At the r2SCAN+rVV10 level, Zn2SeTe (P-4m2) shows a conduction-band effective mass of 0.13 m₀. At the r²SCAN level, YGaN2 (P-4m2) (-2% biaxial strain in the (001) plane) shows a conduction-band effective mass of 0.24 m₀.